DFT results

GGA-PBEsol gives Ga8Au4Re3Mn (Fmm2) an average distance between Re and its 12 nearest neighbours of 2.736 Å.